Simulation summary

We ran MACE-MPA-0 (machine-learned potential) on MgAl2O4 (magnesium aluminate) [R3m, no. 160] and found that its unit cell volume (hexagonal axes) is 405.9 Å³, its number of formula units Z is 6 and its volume per atom is 9.664 Å³.

We ran r2SCAN meta-GGA on Ca2Se3 [P-1, no. 2] and found that its unit cell volume (Z = 1) is 132.6 Å³.

When AlIn [R-3m, no. 166] is calculated with PET-OMat-S (machine-learned potential) (remark: doubtful: it relaxed to a cell whose proportions differ from the given one's by over 8%), the unit cell volume (hexagonal axes) is 132.8 Å³ and the number of formula units Z is 3.

When (As4S5)(S8)3 [P1, no. 1] is calculated with r2SCAN+D4, the unit cell volume (Z = 1) is 902.6 Å³.

When PdPtGeSi [Pm, no. 6] is calculated with r2SCAN meta-GGA, the unit cell volume (16 atoms) is 250.3 Å³.

We ran DFT (PBEsol) on Li2CrSe2 [P-4m2] and found that its unit cell volume (5 atoms) is 102.1 Å³.

When Pb3NBi [Pm-3m, no. 221] is calculated with DFT (PBE), the unit cell volume is 133.8 Å³, the number of formula units Z is 1 and the volume per atom is 26.77 Å³.

When rock salt germanium selenide [Fm-3m, no. 225] is calculated with DFT-LDA, the unit cell volume is 167.4 Å³ and the number of formula units Z is 4.